half-Heusler HfNiSi | DFT-PBEsol | theoretical smallest direct gap: 1.077 eV
ordered In0.5Al0.5Sb in P-4m2, No. 115, -0.75% biaxial strain in the (001) plane | DFT-PBEsol | lowest optical phonon at the zone centre (negative if imaginary): 45.22 cm⁻¹ | mean lattice thermal conductivity at 300 K: 12.84 W/(m K) | lattice thermal conductivity across the c axis at 300 K: 13.79 W/(m K) | lattice thermal conductivity along the c axis at 300 K: 10.94 W/(m K) | mean lattice thermal conductivity at 300 K with a single isotope of each element: 12.93 W/(m K)